Simulation summary

r2SCAN+rVV10 run on Ba3Ta2S7 in #139 finished: Ba-5d N(EF) per eV per Ba atom = 0.055, Ta-5d N(EF) per eV per Ta atom = 0.83, S-3p N(EF) per eV per S atom = 0.070
r²SCAN run on Cs2TeI6 in Fm-3m finished: calculated minimum direct energy gap = 1.87 eV
r2SCAN+U run on BiMnSnO6 in #7 finished: elastic tensor component C46 = -14.3 GPa
r2SCAN+rVV10 with HSE06 band edges run on F-43m BP(110) on P63mc BeO(11-20) finished: barrier height for holes going from BP to BeO = 2.73 eV, barrier height for electrons going from BeO to BP = -4.91 eV
r2SCAN with HSE06 band edges run on AgZn contact to 3C-SiC(001) (remark: this method failed its lab check) finished: ΦBn = 0.33 eV, ΦBp = 1.89 eV
r²SCAN run on Cu3Ti3NbO12 in #148 finished: principal component of the electric field gradient at the copper site = -14.5 ×10²¹ V/m², asymmetry parameter η of the Cu EFG tensor = 0.01, magnitude of the Cu quadrupole coupling constant = 77.1 MHz, highest nuclear quadrupole resonance frequency of copper = 38.5 MHz, principal component of the electric field gradient at the titanium site = 3.70 ×10²¹ V/m², asymmetry parameter η of the Ti EFG tensor = 0.57
GGA-PBEsol run on SrPt2Cu3 in #191, cell parameters taken from SrPt2Au3 finished: c-axis resistivity scaling figure of merit (ρ0λ) = 11.20 10⁻¹⁶ Ω m²
r2SCAN+rVV10 run on Ag2GeF8 in #12 finished: average spin moment per Ag atom including induced moments = 1 Bohr magnetons